Formula & Space group & Method & Remark & Result & measured \\
\hline
GdRu4Sn4Sb2 & I-42m & r²SCAN & - & density ρ 9.19 g/cm^3; energy above the convex hull of competing phases -4 meV/atom; atomization energy per atom 4.68 eV atom⁻¹; electronic DOS g(EF) 0.31 per eV per atom & - \\
Cd1 Cu2 Sn1 Te4 & Ama2, no. 40 & r²SCAN & - & density ρ 5.963 g/cm^3; average nearest-neighbor distance 2.647 Å; lattice parameter a 8.776 Å; lattice parameter b 8.829 Å; unit-cell parameter c 12.49 Å; average distance from the Sn site to its 4 nearest neighbors 2.825 Å & Cd1 Cu2 Sn1 Te4 (monoclinic): density = 6.14 g/cm³ \\
Mg2 Pt1 Y1 & Cmcm, no. 63 & r²SCAN & - & density ρ 6.35 g/cm^3; energy above the convex hull of competing phases 8 meV/atom; atomization energy per atom 4.07 eV atom⁻¹; electronic DOS g(EF) 0.52 per eV per atom & - \\
Co4 Fe4 Si3 & I-4m2, no. 119 & r²SCAN & - & density ρ 7.19 g/cm^3; energy above the convex hull of competing phases 91 meV/atom; atomization energy per atom 4.98 eV atom⁻¹; electronic DOS g(EF) 0.22 per eV per atom & - \\
CuAu-type AgInS2 & - & r2SCAN+rVV10 & - & density ρ 4.92 g/cm^3; energy above the convex hull of competing phases 10 meV/atom; atomization energy per atom 3.54 eV atom⁻¹ & AgInS2 (chalcopyrite, I-42d): density = 5 g/cm³ (low-temperature form) \\
AcRh & P63/mmc & GGA-PBEsol & - & density ρ 10.49 g/cm^3; energy above the convex hull of competing phases -69 meV/atom; electronic DOS g(EF) 0.26 per eV per atom & - \\
Fe1 Mn5 & Cmmm, no. 65 & r²SCAN & - & density ρ 6.77 g/cm^3; energy above the convex hull of competing phases 35 meV/atom; atomization energy per atom 3.43 eV atom⁻¹; electronic DOS g(EF) 0.50 per eV per atom & - \\
Al1 As4 Cu1 Si2 & I-4, no. 82 & r²SCAN & - & density ρ 4.40 g/cm^3; energy above the convex hull of competing phases -5 meV/atom; atomization energy per atom 3.78 eV atom⁻¹ & - \\
tetragonal InTe & I4/mcm & r²SCAN & - & density ρ 6.04 g/cm^3; energy above the convex hull of competing phases 93 meV/atom; atomization energy per atom 2.72 eV atom⁻¹ & density = 6.29 g/cm³ (tetragonal) \\
MnCo2As & P4/nmm & r²SCAN & - & density ρ 7.78 g/cm^3; energy above the convex hull of competing phases 21 meV/atom; atomization energy per atom 4.12 eV atom⁻¹; electronic DOS g(EF) 0.56 per eV per atom & - \\
glassy Zr–Ba–O–N (28.4 at.% Zr, 9.5 at.% Ba, 54.1 at.% O and 8.1 at.% N) & - & r2SCAN+rVV10 & a learned potential made the glass & density ρ 5.41 g/cm^3 & - \\
In1 Rb1 Sb1 Te1 & P-1, no. 2 & r2SCAN+rVV10 & - & density ρ 4.84 g/cm^3; atomization energy per atom 2.83 eV atom⁻¹ & - \\
Ba2 Cu1 Nb1 O6 & Fm-3m, no. 225 & r2SCAN+U & - & density ρ 6.67 g/cm^3; energy above the convex hull of competing phases 49 meV/atom & - \\
Ca3Zr4O4 & P-3m1 & r²SCAN & - & density ρ 5.14 g/cm^3; energy above the convex hull of competing phases 70 meV/atom; atomization energy per atom 5.91 eV atom⁻¹; electronic DOS g(EF) 0.33 per eV per atom & - \\
glassy Si–Y–Sr–Ti–O (14.4 at.% Si, 12.5 at.% Y, 7.6 at.% Sr, 3.4 at.% Ti and 62 at.% O) & - & a learned potential & - & density ρ 3.914 g/cm^3; number density 70.590 atoms/nm³; coordination number averaged over all cations 5.624 & - \\
Co7Ni3 & Amm2 & r²SCAN & - & density ρ 9.15 g/cm^3; energy above the convex hull of competing phases 22 meV/atom; atomization energy per atom 4.70 eV atom⁻¹; electronic DOS g(EF) 0.74 per eV per atom & - \\